At the DFT (r2SCAN) level, Mg2AlSi2 (No. 127) shows an Al 3p partial density of states at the Fermi level per eV per Al atom of 0.24 and a Si 3p partial density of states at the Fermi level per eV per Si atom of 0.30. According to DFT (r2SCAN), VRh5In4 (P4/mmm) has a V 3d partial density of states at the Fermi level per eV per V atom of 1.30, a Rh 4d partial density of states at the Fermi level per eV per Rh atom of 0.58, an In 5s partial density of states at the Fermi level per eV per In atom of 0.024 and an In 5p partial density of states at the Fermi level per eV per In atom of 0.19. According to DFT (r2SCAN), Ti3Ni7P4 (C2/m) has a Ti 3d partial density of states at the Fermi level per eV per Ti atom of 0.84, a Ni 3d partial density of states at the Fermi level per eV per Ni atom of 0.50 and a P 3p partial density of states at the Fermi level per eV per P atom of 0.16. At the r²SCAN+rVV10 level, Ca2GaBiSb (No. 59) shows a Sb 5p partial density of states at the Fermi level per eV per Sb atom of 0.13. According to DFT (r2SCAN), Sr2Ca6Au (No. 225) has a Sr 4d partial density of states at the Fermi level per eV per Sr atom of 0.92, a Ca 3d partial density of states at the Fermi level per eV per Ca atom of 0.55 and an Au 5d partial density of states at the Fermi level per eV per Au atom of 0.015. At the DFT (r2SCAN) level, Mg8Au2Ga3 (No. 65) shows an Au 5d partial density of states at the Fermi level per eV per Au atom of 0.027, a Ga 4s partial density of states at the Fermi level per eV per Ga atom of 0.077 and a Ga 4p partial density of states at the Fermi level per eV per Ga atom of 0.63. At the DFT (r2SCAN) level, Ag2Au5Zn4 (P-1) shows an Ag 4d partial density of states at the Fermi level per eV per Ag atom of 0.035, an Au 5d partial density of states at the Fermi level per eV per Au atom of 0.058 and a Zn 3d partial density of states at the Fermi level per eV per Zn atom of 0.005. At the DFT (r2SCAN) level, YHf2Zn9 (No. 166) shows an Y 4d partial density of states at the Fermi level per eV per Y atom of 0.94, a Hf 5d partial density of states at the Fermi level per eV per Hf atom of 1.32 and a Zn 3d partial density of states at the Fermi level per eV per Zn atom of 0.014.